monoclinic HfO2 [P21/c], In on Hf's site next to La on Hf's site / PBE0 (remark: the host may rearrange around In_Hf–La_Hf(0)) / metastable (0/1-) acceptor level above the valence band 1.73 eV